DFT results

1. WMoTe2Se2 (P3m1): r2SCAN+SOC spin-orbit-induced spin splitting in the conduction band 18 meV